Calculated properties

AgGeF6 in P-1
functional: r2SCAN+rVV10
volume of the unit cell (8 atoms): 99.44 Å³

SrCr(BO3)2 in R-3
functional: r2SCAN+rVV10
volume of the unit cell (hexagonal axes): 325.2 Å³
number of formula units Z: 3
volume per atom: 10.84 Å³

NbO2 in Pbcn
functional: PBEsol
volume of the unit cell: 139.4 Å³
number of formula units Z: 4

pavonite (AgBi3S5)
functional: PBE
volume of the unit cell: 923.8 Å³
number of formula units Z: 4

Mg2Mn3CrO8 in C2/m
functional: r²SCAN
volume of the unit cell: 296.5 Å³
number of formula units Z: 2

Hf2ZrN in P63/mmc
functional: r²SCAN
volume of the unit cell: 140.0 Å³
number of atoms in the cell: 8
volume per atom: 17.50 Å³

Cs2SnHgBr6 in R-3
functional: SevenNet-0 (machine-learned potential)
volume of the unit cell (hexagonal axes): 1150 Å³
number of atoms in the cell: 30

Os2OCl8 in P-1
functional: HSE06+D3
volume of the unit cell (11 atoms): 257.3 Å³

CaLa2Bi2 in P4/mbm
functional: r²SCAN
volume of the unit cell (Z = 2): 343.2 Å³
volume per atom: 34.32 Å³

PtAg15 in P-6m2
functional: PBEsol
volume of the unit cell: 265.0 Å³
number of atoms in the cell: 16

PuF3 in P63/mmc
functional: PBEsol
volume of the unit cell: 102.0 Å³
number of formula units Z: 2

Na2ZnSnSe4 in I-42m
functional: revTPSS
volume of the unit cell: 376.6 Å³
number of formula units Z: 2
volume per atom: 23.54 Å³

Lu4Sn3GeO14 in R-3m
functional: r²SCAN
volume of the unit cell (hexagonal axes): 796.7 Å³
number of atoms in the cell: 66
volume per atom: 12.07 Å³

TeSe in P63mc
functional: revPBE+D3(BJ)
remark: doubtful: it relaxed to a cell whose proportions differ from the given one's by over 8%
volume of the unit cell (Z = 2): 162.0 Å³
volume per atom: 40.49 Å³

ScInSi2O7 in C2/m
functional: MACE-MPA-0 (machine-learned potential)
volume of the unit cell: 536.5 Å³
number of formula units Z: 4

orthorhombic tridymite (SiO2) in C2221
functional: rigid-ion Morse (force field)
volume of the unit cell: 365.1 Å³
number of atoms in the cell: 24
volume per atom: 15.21 Å³

HgZn6Se7 in R3m
functional: Stillinger-Weber (force field)
volume of the unit cell (hexagonal axes): 986.4 Å³
number of atoms in the cell: 42

Ti4TaCrC4 in P3m1
functional: r²SCAN
remark: doubtful
volume of the unit cell (10 atoms): 121.6 Å³

Ag2CuSnS4 in Fmm2
functional: HSE06
volume of the unit cell (Z = 4): 714.6 Å³

TlInSe2 in Cmc21
functional: optB86b-vdW
volume of the unit cell (Z = 4): 501.1 Å³
volume per atom: 31.32 Å³

K4IClBr2 in I-4
functional: PBEsol
volume of the unit cell: 790.8 Å³
number of atoms in the cell: 16
volume per atom: 49.43 Å³

WC-type NbN
functional: SevenNet-0 (machine-learned potential)
volume of the unit cell (2 atoms): 22.18 Å³
volume per atom: 11.09 Å³

YMg2Pd5 in I4/mmm
functional: r²SCAN
volume of the unit cell: 263.0 Å³
number of atoms in the cell: 16

Na2Li2TeSe3 in P3m1
functional: MACE-MPA-0+D3(BJ) (machine-learned potential)
volume of the unit cell: 181.0 Å³
number of formula units Z: 1
volume per atom: 22.62 Å³